Ba3Gd2P4S16 [Pbcn]; GGA-PBE (remark: in its own antiferromagnetic order); total spin moment per formula unit 0.00 μB